According to r2SCAN meta-GGA, Al3La2Ge [Pmm2, #25] has an occupation n_4s per Ge atom of 1.2, an occupied Ge 4s band centre relative to EF of -9.11 eV, an occupation n_4p per Ge atom of 3.0 and an occupied Ge 4p band centre relative to EF of -2.81 eV.
According to r2SCAN meta-GGA, Cr4MgS8 [F-43m, #216] has an occupation n_3d per Cr atom of 4.7, an occupied Cr 3d band centre relative to EF of -2.31 eV, an occupation n_3p per S atom of 4.7 and an occupied S 3p band centre relative to EF of -2.91 eV.
At the r2SCAN+rVV10 level, AmIn2Te4 [Cccm, #66] shows an occupation n_5s per Te atom of 1.7, an occupied Te 5s band centre relative to EF of -11.61 eV, an occupation n_5p per Te atom of 4.3 and an occupied Te 5p band centre relative to EF of -3.03 eV.
According to r2SCAN meta-GGA, GaZn2AuBa [I4mm, #107] has an occupation n_5p per Ba atom of 6.0, an occupied Ba 5p band centre relative to EF of -13.59 eV, an occupation n_5d per Au atom of 9.8, an occupied Au 5d band centre relative to EF of -4.74 eV, an occupation n_3d per Zn atom of 10 and an occupied Zn 3d band centre relative to EF of -7.41 eV.
At the r2SCAN meta-GGA level, CoCaGe2 [Cmcm, #63] shows an occupation n_3d per Co atom of 8.1, an occupied Co 3d band centre relative to EF of -1.51 eV, an occupation n_4s per Ge atom of 1.5, an occupied Ge 4s band centre relative to EF of -8.83 eV, an occupation n_4p per Ge atom of 3.2 and an occupied Ge 4p band centre relative to EF of -3.09 eV.
At the r2SCAN meta-GGA level, ordered AuIn0.5Ga1.5 [P-1, #2] shows an occupation n_4s per Ga atom of 1.3, an occupied Ga 4s band centre relative to EF of -6.08 eV, an occupation n_4p per Ga atom of 2.0 and an occupied Ga 4p band centre relative to EF of -3.93 eV.
According to r2SCAN meta-GGA, RhNi2Mo [Pnma, #62] has an occupation n_4d per Mo atom of 5.2, an occupied Mo 4d band centre relative to EF of -3.35 eV, an occupation n_3d per Ni atom of 8.8, an occupied Ni 3d band centre relative to EF of -2.20 eV, an occupation n_4d per Rh atom of 8.2 and an occupied Rh 4d band centre relative to EF of -3.38 eV.
According to r2SCAN meta-GGA, Ga2AgLa2 [C2/m, #12] has an occupation n_5d per La atom of 2.1, an occupied La 5d band centre relative to EF of -1.78 eV, an occupation n_4f per La atom of 0.1, an occupied La 4f band centre relative to EF of -1.19 eV, an occupation n_4d per Ag atom of 9.7 and an occupied Ag 4d band centre relative to EF of -5.10 eV.
At the r2SCAN meta-GGA level, InPd5Ca2Ge2 [P4/mbm, #127] shows an occupation n_4d per Pd atom of 9.4, an occupied Pd 4d band centre relative to EF of -3.38 eV, an occupation n_5s per In atom of 1.2, an occupied In 5s band centre relative to EF of -6.30 eV, an occupation n_5p per In atom of 2.3 and an occupied In 5p band centre relative to EF of -2.91 eV.
According to r2SCAN+rVV10, ReRbCsS4 [P21/m, #11] has an occupation n_5p per Cs atom of 6.0, an occupied Cs 5p band centre relative to EF of -8.95 eV, an occupation n_4p per Rb atom of 6.0, an occupied Rb 4p band centre relative to EF of -11.37 eV, an occupation n_5d per Re atom of 5.1 and an occupied Re 5d band centre relative to EF of -4.85 eV.
According to r2SCAN meta-GGA, Al2Pd5Yb [I4/mmm, #139] has an occupation n_5d per Yb atom of 2.0, an occupied Yb 5d band centre relative to EF of -2.92 eV, an occupation n_4f per Yb atom of 13.5, an occupied Yb 4f band centre relative to EF of -1.06 eV, an occupation n_4d per Pd atom of 9.3 and an occupied Pd 4d band centre relative to EF of -3.32 eV.
According to r2SCAN meta-GGA, RbCeO(AsO4) [C2/c] has an occupation n_4s per As atom of 0.6, a centroid of the occupied As 4s PDOS (E_VBM = 0) of -7.82 eV, an occupation n_4p per As atom of 1.2, a centroid of the occupied As 4p PDOS (E_VBM = 0) of -4.28 eV, an occupation n_2p per O atom of 4.8 and a centroid of the occupied O 2p PDOS (E_VBM = 0) of -1.84 eV.
According to r2SCAN meta-GGA, AgNi2Ca8 [P-1, #2] has an occupation n_3d per Ni atom of 9.2, an occupied Ni 3d band centre relative to EF of -1.54 eV, an occupation n_4d per Ag atom of 9.9 and an occupied Ag 4d band centre relative to EF of -4.98 eV.
At the r2SCAN meta-GGA level, Co2TiIn [P4/mmm] shows an occupation n_3d per Co atom of 7.9, an occupied Co 3d band centre relative to EF of -1.92 eV, an occupation n_3d per Ti atom of 2.9, an occupied Ti 3d band centre relative to EF of -1.99 eV, an occupation n_5s per In atom of 1.1 and an occupied In 5s band centre relative to EF of -6.43 eV.
According to r2SCAN meta-GGA, lutetium dodecaboride [Fm-3m, #225] has an occupation n_5d per Lu atom of 2.0, an occupied Lu 5d band centre relative to EF of -4.98 eV, an occupation n_4f per Lu atom of 14, an occupied Lu 4f band centre relative to EF of -4.82 eV, an occupation n_2p per B atom of 2.4 and an occupied B 2p band centre relative to EF of -5.30 eV.
According to r2SCAN meta-GGA, Zn12Pt7Ba2 [P-6, #174] has an occupation n_5p per Ba atom of 6.0, an occupied Ba 5p band centre relative to EF of -13.18 eV, an occupation n_5d per Pt atom of 9.4, an occupied Pt 5d band centre relative to EF of -3.13 eV, an occupation n_3d per Zn atom of 10 and an occupied Zn 3d band centre relative to EF of -7.30 eV.